We ran GFN1-xTB (tight binding) on Ge7C (P-43m) and found that its Vickers hardness (empirical estimate) is 5.513 GPa, its longitudinal speed of sound in a polycrystal is 5.107 km/s, its transverse speed of sound in a polycrystal is 2.680 km/s and its elastic Debye temperature is 322.2 K.